First-principles data

AuSn(10-10) [P6_3/mmc]/molybdenum disulfide (0001) [R3m] junction by r²SCAN+rVV10 → shortest interatomic distance across the interface 2.83 Å, dipole potential step across the interface -0.38 eV